DFT (PBEsol) gives BaMgO2 [P4/nmm] (remark: doubtful) a harmonic mean of the directional hole effective masses of 1.460 m₀.

vdW-DF gives ScSeF [Pmmn] (remark: doubtful) a harmonic mean of the directional hole effective masses of 0.473 m₀.

DFT-LDA predicts that thortveitite-type magnesium pyroarsenate [C2/m] (+2% [010] uniaxial strain) has a harmonic mean of the directional hole effective masses of 1.364 m₀.

rev-vdW-DF2 gives C3H6Cl6Si3 [P-1] (at 1 GPa) a harmonic mean of the directional hole effective masses of 2.696 m₀.

DFT (r2SCAN) gives Ag2CaCl4 [C2/m] (remark: doubtful) a harmonic mean of the directional hole effective masses of 1.350 m₀.

DFT (r2SCAN) predicts that NaMgBN2 [I-4m2] has a harmonic mean of the directional hole effective masses of 1.466 m₀.

r2SCAN+D3(BJ) gives CTe2 (carbon ditelluride) [P4_2/mnm] (pressure: 1.5 GPa) a harmonic mean of the directional hole effective masses of 0.354 m₀.

DFT (PBEsol) gives Ca3HfZr2N6 [C2/m] a harmonic mean of the directional hole effective masses of 0.390 m₀, a polycrystalline shear modulus in the Voigt-Reuss-Hill approximation of 134.6 GPa, an aggregate Young's modulus Y (VRH) of 322.1 GPa, a highest Γ-point phonon frequency of the simulation cell of 608.3 cm^-1, a ΔE_mix vs. R-3m CaHfN2 and R-3m CaZrN2 of 0.623 meV atom⁻¹ and a νH of 0.196.